Computed values

compound  symmetry  functional  result
Cr₃GeRh₄  #139  r²SCAN  net moment m per formula unit 0.00 μB
AsCo₂Cu₂Sb  #99  GGA-PBE  total spin moment 0.49 μB per formula unit